Simulation summary

[DFT (r2SCAN)] NbB3 (space group C2/m): E_f = -0.51 eV atom⁻¹
[DFT (r2SCAN)] CsCl-type MgPd (remark: doubtful): average electron speed at the Fermi level = 6.470 10⁵ m/s
[HSE (33% exact exchange) defect energies in mass action] GaSb grown in a hydrogen ambient (10^−3 bar, 700 °C, anion share 0.6) with Zn at a doping level of 10^20.2 cm⁻³ and given a post-growth anneal at 350 °C: log₁₀ of the valence-band hole concentration in cm⁻³ = 20.20, compensating charge density (log10 of the value in cm⁻³) = 16.76, dopant supersaturation = -0.234 eV
[DFT-PBEsol] CoCuAl2 (space group Fm-3m): lowest ω_opt(Γ) (< 0 if imaginary) = 158.5 cm⁻¹, electron-phonon coupling strength λ = 0.344, electron mean free path at 300 K = 10.56 nm
[DFT (r2SCAN)] LiCdSb2 (space group P4/mmm): D_calc = 6.42 g/cm³, cohesion energy = 2.01 eV atom⁻¹, electronic DOS g(EF) = 0.474 per eV per atom
[DFT-PBEsol] ordered Ga0.5Al1.5NAs (space group P-4m2): atomic volume = 16.0 A^3/atom
[DFT (r2SCAN)] Zr2Ti3Sb4Te (space group P-3m1): D_calc = 6.72 g/cm³, cohesion energy = 4.46 eV atom⁻¹, electronic DOS g(EF) = 0.75 per eV per atom
[PBEsol+DMFT at 600 K] TlMnCl3 (space group Pnma): magnetic-ion contribution to the states at the poorer edge of the DMFT gap (0 if there is no gap or a wide band sets it) = 5 %, average long-lived magnetic moment of the Mn atoms from DMFT = 4.9 μB